First-principles data

LiMg2Ge (Fm-3m) / r2SCAN / formation energy from the elements: -0.13 eV per atom
rutile-type IrO2 / r2SCAN (remark: doubtful: it includes the strain energy of another functional's geometry) / formation energy from the elements: -0.94 eV per atom [measured: formation enthalpy = -241.5 kJ/mol (298 K)]
AgGe2SbTe4 (P4/mmm) / r2SCAN+rVV10 / formation energy from the elements: -0.02 eV per atom
Na2Dy2O(PO4)2 (I-42m) / r2SCAN / formation energy from the elements: -2.92 eV per atom
TiWC (P3m1) / r2SCAN+SOC / formation energy from the elements: -0.55 eV per atom
Ag2RaGeS4 (I222) / PBEsol / formation energy from the elements: -0.77 eV per atom
CsAlO2 (Immm) / r2SCAN / formation energy from the elements: -2.62 eV per atom
Sc2Co2Sn (P4/mbm), no spin / r2SCAN / formation energy from the elements: -0.26 eV per atom
CuMn2F6 (Cmc2_1) / r2SCAN+U / formation energy from the elements: -2.51 eV per atom
Si3AsP2Cl3 (P31m) / r2SCAN / formation energy from the elements: -0.67 eV per atom
TiSiC2 (P-4m2) / r2SCAN (remark: doubtful: it includes the strain energy of another functional's geometry) / formation energy from the elements: -0.19 eV per atom
Co2HfGa2 (I4/mmm) / PBEsol / formation energy from the elements: -0.29 eV per atom
NaEuPO4 (I-4) / r2SCAN / formation energy from the elements: -2.70 eV per atom
Ga4As3Sb (P3m1) / PET-OMAD-S (machine-learned potential) / formation energy from the elements: -0.24 eV per atom
TiNi2Al (Fm-3m) / MACE-MPA-0 (machine-learned potential) / formation energy from the elements: -0.62 eV per atom
SbCNCl6 (Cmc2_1) / r2SCAN+D4 / formation energy from the elements: -0.51 eV per atom